* ordered CaAs0.5P3.5 (space group P1): GGA-PBEsol (remark: doubtful: the gap is so narrow that the bands may be inverted) hole mass (harmonic mean over directions) 0.532 m_e
* KNa2Au3P2 (space group R-3m): HLE17 (remark: doubtful) hole mass (harmonic mean over directions) 0.606 m_e